Calculations on orthorhombic Ga3Al2 (Fdd2) with r²SCAN yield a unit cell volume of 697.2 Å³ and a number of formula units Z of 8.
Calculations on tetragonal SrAl4 (I4/mmm) with PBE yield a unit cell volume of 224.5 Å³, a number of formula units Z of 2 and a volume per atom of 22.45 Å³.
With r²SCAN+U, we obtain for tetragonal WMoO4 (P-42_1m) a conventional cell volume of 141.5 Å³ and a number of formula units Z of 2.
Calculations on orthorhombic AlOF (Pmmn) with rev-vdW-DF2 yield a unit cell volume of 60.96 Å³ and a number of atoms in the cell of 6.
With GFN1-xTB (tight binding), we obtain for rhombohedral ordered Ga0.6Al0.4As0.8Sb0.2 (R3m) a cell volume V (hexagonal axes, 30 atoms) of 718.0 Å³.
Calculations on orthorhombic Ga5Ge2 (Pbca) with r²SCAN yield a cell volume (Z = 8) of 1329 Å³.
With HSE06, we obtain for B1 AlN a cell volume (Z = 4) of 65.44 Å³.
Calculations on trigonal Cu2AuVSe4 (P3_1) with r²SCAN yield a volume of the conventional unit cell (24 atoms) of 560.9 Å³.
Calculations on monoclinic CuBS2 (P2_1) with HSE06 yield a cell volume of 129.8 Å³, a number of formula units Z of 2 and a volume per atom of 16.23 Å³.
Calculations on trigonal CdTiSeO6 (P312) with LAK yield a volume of the unit cell (9 atoms) of 106.7 Å³.
Calculations on tetragonal Cs2ClF (P4/mmm) with PET-OMAD-S (machine-learned potential) yield a unit cell volume of 139.8 Å³ and a number of atoms in the cell of 4.
Calculations on trigonal Lu6O6SeS2 (P-31m) with r²SCAN-L yield a unit cell volume of 235.9 Å³ and a number of formula units Z of 1.
With r²SCAN+SOC, we obtain for orthorhombic La2Rh2Sb (Immm) a unit cell volume (10 atoms) of 233.0 Å³ and a volume per atom of 23.30 Å³.
With MS2, we obtain for hexagonal Ba4Ge3S9Cl2 (P6_3) a unit cell volume of 1027 Å³ and a number of formula units Z of 2.
Calculations on rhombohedral Zn5S3Se2 (R3m) with PBEsol yield a cell volume V (hexagonal axes) of 614.3 Å³, a number of formula units Z of 3 and a volume per atom of 20.48 Å³.
Calculations on AuGaS2 (R-3m) with r²SCAN+D3(BJ) yield a cell volume V (hexagonal axes, Z = 3) of 237.5 Å³.
Calculations on triclinic IBrCl2 (P-1) with rVV10 yield a unit cell volume of 251.1 Å³ and a number of formula units Z of 2.
Calculations on tetragonal AgZn2InSe4 (I-42m) with r²SCAN yield a unit cell volume (16 atoms) of 404.0 Å³ and a volume per atom of 25.25 Å³.
With r²SCAN+U, we obtain for monoclinic Cs3Co4O8 (Cm) a cell volume (30 atoms) of 612.3 Å³ and a volume per atom of 20.41 Å³.
Calculations on SrCa3Ag6In2 (Pm) with r²SCAN yield a unit cell volume of 295.9 Å³ and a number of formula units Z of 1.
With PBE, we obtain for rhombohedral Al3GaBAs5 (R3m) a unit-cell volume (hexagonal axes, Z = 3) of 659.6 Å³ and a volume per atom of 21.99 Å³.
Calculations on cubic Cu3NiTe4 (P-43m) with PBEsol yield a unit cell volume of 178.7 Å³ and a number of formula units Z of 1.
With PBEsol, we obtain for tetragonal MgZn2O3 (I4/mmm) a unit cell volume of 115.7 Å³ and a number of atoms in the cell of 12.
Calculations on W2RuNi2Si4 (P3m1) with r²SCAN+rVV10 yield a cell volume V (Z = 1) of 131.5 Å³.